When Cd3GeS3Te (Amm2) is calculated with GGA-PBEsol, the cell volume is 404.7 Å³, the number of formula units Z is 2 and the volume per atom is 25.29 Å³.
We ran r²SCAN on Sn8Zn8Au7Ir (P-42m) and found that its unit cell volume (Z = 1) is 497.5 Å³ and its volume per atom is 20.73 Å³.
When Ag2GeTe2Se (Cmc21) is calculated with HSE06+D3, the unit cell volume is 669.4 Å³ and the number of formula units Z is 4.
When BaS2 (C2/c) is calculated with HSEsol, the cell volume is 342.7 Å³ and the number of atoms in the cell is 12.